First-principles data

Compound, Space group, Theory, Result
RuCuZn2, "P4/mmm, #123", PET-OMAD-S (machine-learned potential), unit cell volume (Z = 1) 50.81 Å³
Ag, "Fm-3m, #225", r2SCAN+D4, unit cell volume 68.31 Å³; number of atoms in the cell 4; volume per atom 17.08 Å³
Fe10GaB3, Fm-3m, r2SCAN, unit cell volume 1204 Å³; number of atoms in the cell 112
TaVIr6, "Fm-3m, #225", r2SCAN, unit cell volume (32 atoms) 458.9 Å³